compound	space group	theory	unit cell volume (Z = 2) [Å³]	volume per atom [Å³]
InGa5N6	Cm, no. 8	DFT-PBEsol	287.9	12.00